DFT results

[r²SCAN] orthorhombic Al3 Mo1 (space group Immm): hull distance = 44 meV per atom, cohesive energy Ec = 4.41 eV atom⁻¹, DOS at EF = 0.33 per eV per atom, band value of the electronic specific heat coefficient = 3.08 mJ/(mol K²), theoretical density = 4.91 g/cm^3
[GGA-PBEsol] tetragonal Ag1 Al1 Mg2 Te4 (space group I-42m): lowest optical phonon frequency at Γ (imaginary shown as negative) = 36.60 cm^-1, average high-frequency dielectric constant = 7.016, average linear thermal expansion coefficient at 300 K = 4.254 ×10⁻⁶ K⁻¹, heat-capacity-weighted average of the mode Grüneisen parameters at 300 K = 0.435, heat capacity at constant pressure (300 K) = 188.56 J/(mol K), S_298.15 = 324.16 J/(mol K)
[r²SCAN] LaPdGe (space group P-6m2): hull distance = 24 meV per atom, cohesive energy Ec = 4.97 eV atom⁻¹, DOS at EF = 0.38 per eV per atom, band value of the electronic specific heat coefficient = 2.64 mJ/(mol K²), theoretical density = 7.78 g/cm^3
[r²SCAN] PdPt8B5 (space group C2/m): hull distance = 70 meV per atom, cohesive energy Ec = 5.96 eV atom⁻¹, DOS at EF = 0.18 per eV per atom, band value of the electronic specific heat coefficient = 6.0 mJ/(mol K²), theoretical density = 15.88 g/cm^3, DFT+SOC formation energy = -0.180 eV atom⁻¹
[r²SCAN] α-Bi2Mo3O12: vibrational entropy at 50 K = 44 J/(mol K), vibrational entropy at 100 K = 124 J/(mol K), vibrational entropy at 200 K = 270 J/(mol K), vibrational entropy at 298 K = 388 J/(mol K), vibrational entropy at 600 K = 638 J/(mol K), vibrational entropy at 1000 K = 843 J/(mol K)
[r²SCAN] monoclinic Ag1 Co1 Ga1 La2 (space group P21/m): hull distance = 89 meV per atom, cohesive energy Ec = 3.95 eV atom⁻¹, DOS at EF = 0.76 per eV per atom, band value of the electronic specific heat coefficient = 9.00 mJ/(mol K²), theoretical density = 6.98 g/cm^3
[PBEsol+DMFT] cubic Ni7 Rh1 (space group Fm-3m), -2.4% (001) biaxial strain: electronic specific-heat coefficient γ = 101.52 mJ/(mol K²)
[r²SCAN] tetragonal Au3 Hf4 Mo1 (space group P4/mmm): hull distance = 81 meV per atom, cohesive energy Ec = 5.57 eV atom⁻¹, DOS at EF = 0.79 per eV per atom, band value of the electronic specific heat coefficient = 14.88 mJ/(mol K²), theoretical density = 15.21 g/cm^3, DFT+SOC formation energy = -0.429 eV atom⁻¹
[PBEsol+DMFT] HfNbSe3Te (space group Pm): electronic specific-heat coefficient γ = 8.460 mJ/(mol K²)
[r²SCAN] tetragonal Ca6 In1 Zn1 (space group I4/mmm): hull distance = 44 meV per atom, cohesive energy Ec = 2.26 eV atom⁻¹, DOS at EF = 0.65 per eV per atom, band value of the electronic specific heat coefficient = 12.24 mJ/(mol K²), theoretical density = 2.52 g/cm^3
[r²SCAN, harmonic, at constant volume] trigonal Ag5 B2 Zr2 (space group P-3m1), element: Ag: isochoric heat capacity at 298 K from r2SCAN harmonic lattice dynamics = 192.6 J/(mol K)
[PBEsol+DMFT] orthorhombic Br2 Cl1 Ti1 (space group Amm2), -0.5% (100) biaxial strain: electronic specific-heat coefficient γ = 16.680 mJ/(mol K²)
[r²SCAN] Ca2RhIr3Si4 (space group P-4m2): hull distance = 51 meV per atom, cohesive energy Ec = 5.94 eV atom⁻¹, DOS at EF = 0.42 per eV per atom, band value of the electronic specific heat coefficient = 10.0 mJ/(mol K²), theoretical density = 8.67 g/cm^3, DFT+SOC formation energy = -0.971 eV atom⁻¹
[PBEsol+DMFT] tetragonal Ir1 Mo2 Si3 (space group P4/mmm): electronic specific-heat coefficient γ = 9.978 mJ/(mol K²)
[r²SCAN] HfCoNiSi2 (space group I-4m2): hull distance = 18 meV per atom, cohesive energy Ec = 5.75 eV atom⁻¹, DOS at EF = 0.34 per eV per atom, band value of the electronic specific heat coefficient = 3.95 mJ/(mol K²), theoretical density = 8.78 g/cm^3, DFT+SOC formation energy = -0.728 eV atom⁻¹
[PBEsol+DMFT] Al3 Ti4, (0001)-oriented slab, ~11 Å thick, outermost Al replaced by Si: electronic specific-heat coefficient γ = 32.655 mJ/(mol K²)
[r²SCAN] orthorhombic Ir1 Mg1 O4 (space group Pnc2): molar heat capacity at constant volume at 50 K = 9.6 J/(mol K), molar heat capacity at constant volume at 100 K = 34.8 J/(mol K), molar heat capacity at constant volume at 200 K = 81.6 J/(mol K), molar heat capacity at constant volume at 298 K = 108.6 J/(mol K), molar heat capacity at constant volume at 600 K = 136.8 J/(mol K), molar heat capacity at constant volume at 1000 K = 144.6 J/(mol K)
[r²SCAN] tetragonal In1 Nb2 Ta1 (space group P4/mmm): hull distance = 4 meV per atom, cohesive energy Ec = 5.87 eV atom⁻¹, DOS at EF = 0.52 per eV per atom, band value of the electronic specific heat coefficient = 4.88 mJ/(mol K²), theoretical density = 10.63 g/cm^3, DFT+SOC formation energy = -0.072 eV atom⁻¹
[r²SCAN+rVV10] monoclinic Ba2 Sb3 Sn2 (space group C2/m): hull distance = 55 meV per atom, cohesive energy Ec = 3.52 eV atom⁻¹, DOS at EF = 0.21 per eV per atom, band value of the electronic specific heat coefficient = 3.43 mJ/(mol K²), theoretical density = 5.85 g/cm^3, DFT+SOC formation energy = -0.701 eV atom⁻¹
[PET-OMat, harmonic, on a structure that the potential relaxed and DFT didn't] orthorhombic As2 La1 Ti1 (space group Pbcm): upper edge divided by lower edge of the lowest-frequency gap in the phonon spectrum computed with a machine-learning force field (1 without a gap) = 1, zero-point energy from a machine-learned potential = 27.8 meV per atom, vibrational contribution to the entropy at T = 298 K (ML potential) = 144.8 J/(mol K)
[r²SCAN] Co2Pt9Cu (space group P4/mmm): hull distance = 1 meV per atom, cohesive energy Ec = 5.51 eV atom⁻¹, DOS at EF = 0.90 per eV per atom, band value of the electronic specific heat coefficient = 25.4 mJ/(mol K²), theoretical density = 18.53 g/cm^3, DFT+SOC formation energy = -0.122 eV atom⁻¹
[r²SCAN] orthorhombic Hf2 Ir1 Nb1 O8 (space group Cmm2): lowest optical phonon frequency at Γ (imaginary shown as negative) = 65.71 cm^-1, average linear thermal expansion coefficient at 300 K = 1.670 ×10⁻⁶ K⁻¹, heat-capacity-weighted average of the mode Grüneisen parameters at 300 K = 0.462, heat capacity at constant pressure (300 K) = 226.7 J/(mol K), S_298.15 = 229.8 J/(mol K)
[PBEsol+DMFT] tetragonal Br2 Ca3 Cu2 O4 (space group I4/mmm): electronic specific-heat coefficient γ = 19.40 mJ/(mol K²)
[r²SCAN+rVV10] trigonal Ga2 S1 Se1 (space group P-3m1): molar heat capacity at constant volume at 50 K = 27.2 J/(mol K), molar heat capacity at constant volume at 100 K = 56.4 J/(mol K), molar heat capacity at constant volume at 200 K = 83.6 J/(mol K), molar heat capacity at constant volume at 298 K = 91.6 J/(mol K), molar heat capacity at constant volume at 600 K = 97.6 J/(mol K), molar heat capacity at constant volume at 1000 K = 98.8 J/(mol K)
[r²SCAN] monoclinic Al1 O4 W1 (space group C2/m): lowest optical phonon frequency at Γ (imaginary shown as negative) = 159.5 cm^-1, average linear thermal expansion coefficient at 300 K = 3.591 ×10⁻⁶ K⁻¹, heat-capacity-weighted average of the mode Grüneisen parameters at 300 K = 1.011, heat capacity at constant pressure (300 K) = 102.36 J/(mol K), S_298.15 = 80.34 J/(mol K)
[PBEsol+DMFT] monoclinic Cd1 Cl6 Nb2 (space group C2/m): electronic specific-heat coefficient γ = 6.021 mJ/(mol K²)
[r²SCAN] orthorhombic Ag1 Ca2 In1 (space group Pmma): hull distance = 19 meV per atom, cohesive energy Ec = 2.79 eV atom⁻¹, DOS at EF = 0.57 per eV per atom, band value of the electronic specific heat coefficient = 5.40 mJ/(mol K²), theoretical density = 4.72 g/cm^3
[r²SCAN] δ-WN (space group P-6m2): average linear thermal expansion coefficient at 300 K = 9.599 ×10⁻⁶ K⁻¹, heat-capacity-weighted average of the mode Grüneisen parameters at 300 K = 3.354, heat capacity at constant pressure (300 K) = 43.52 J/(mol K), S_298.15 = 51.04 J/(mol K)
[ab initio molecular dynamics (r²SCAN, at a learned potential's melting point)] rhombohedral In3 Rh4 Y1 (space group R-3m): latent heat of melting from ab initio MD = 227.2 kJ/mol, relative volume change upon fusion = 11.4 %, mean atomic volume of the crystal at the computed melting point from first-principles molecular dynamics = 18.36 Å^3/atom, melt density from ab initio molecular dynamics at the calculated melting temperature = 8.58 g/cm^3, average atomic diffusion coefficient in the melt at the calculated melting point (AIMD) = 1.3 10⁻⁵ cm²/s, liquid-phase Fermi-level DOS from first-principles molecular dynamics at the computed melting point = 0.70 per eV and atom
[r²SCAN+rVV10] a-Sb18Ge5S58Te19 (remark: a learned potential made the glass): S_vib at T = 300 K = 4.57 k_B per atom, zero-point vibrational energy (ZPVE) = 32.3 meV per atom
[r²SCAN] orthorhombic Hf1 N4 Y3 (space group Cmmm): molar heat capacity at constant volume at 50 K = 22.4 J/(mol K), molar heat capacity at constant volume at 100 K = 68.0 J/(mol K), molar heat capacity at constant volume at 200 K = 132.8 J/(mol K), molar heat capacity at constant volume at 298 K = 162.4 J/(mol K), molar heat capacity at constant volume at 600 K = 188.8 J/(mol K), molar heat capacity at constant volume at 1000 K = 195.2 J/(mol K)
[PBEsol+DMFT] cubic In1 Mg1 Rh2 (space group Fm-3m), in the unit cell of MgNi2In: electronic specific-heat coefficient γ = 3.120 mJ/(mol K²)